Simulation summary

- CuScAs2O7 (C2): r2SCAN meta-GGA max. energy harvesting FoM 23.3 GPa